Simulation summary

1. ordered Sb$_2$Se$_{1.5}$S$_{1.5}$ in Pmc2$_1$: HSE06 with spin–orbit coupling intrinsic conductivity per unit relaxation time (σ/τ) at T = 900 K 0.0023 ×10¹⁸ per Ω m s
2. (010)-oriented PtNi$_3$ surface in C2/m, 3.9 Å slab: PBEsol+SOC D(E) averaged from about 0.2 eV below to about 0.2 eV above E$_F$ 1.801 states/eV per atom, maximum spin magnetic moment on a single atom 0.840 μ_B, maximum on-site orbital magnetic moment (absolute value) 0.202 μ_B
3. In$_5$AlP$_3$Sb$_3$ in Amm2: BEEF-vdW ΔE$_f$ 0.08 eV per atom
4. CaMg2Ag3 in P4/mmm: r2SCAN ΔE$_f$ -0.21 eV per atom
5. SbSe$_6$IF$_6$ in P2/c: r2SCAN+rVV10 number of 5p electrons per iodine atom in filled states 4.8, I 5p-band center vs. VBM (occupied states) -1.63 eV, number of 2p electrons per fluorine atom in filled states 5.6, F 2p-band center vs. VBM (occupied states) -4.40 eV
6. C12H17BrO2 in P-1: r2SCAN+rVV10 effective hole mass along a direction tilted 32° from the normal to the b–c plane 28 mₑ, hole effective mass at 19° from the b axis 30 mₑ
7. Al$_4$Si$_3$O$_{12}$ in I$\bar{4}$2d, temperature: 300: Boltzmann equation in r2SCAN BTE-calculated mean phonon thermal conductivity κ$_{ph}$ at 300 K using the r²SCAN functional 21.59 W/(m K), κ$_{lat}$ along the lowest-conductivity axis (T = 300 K, r²SCAN) 16.4 W/(m K), lattice thermal conductivity anisotropy ratio κ$_{max}$/κ$_{min}$ at 300 K (BTE, r2SCAN) 1.47, r2SCAN BTE mode-averaged phonon linewidth normalized by frequency at 300 K 0.65 %, wave-like tunneling fraction of the lattice thermal conductivity at 300 K from the Boltzmann transport equation with r2SCAN 4.63 %
8. MoSi2-type OsAl$_2$, for T = 300 K: r2SCAN cubic force at classical thermal amplitudes (% of harmonic) 11, Γ$_{4ph}$ as a percentage of Γ$_{total}$ for heat-carrying phonons 3, percentage contribution of tunneling to thermal conductivity 0.00